## K3PrTm2Te6 (space group C2/m, No. 12)
r2SCAN+rVV10 results
ΔE(VB1–VB2): 0.00 eV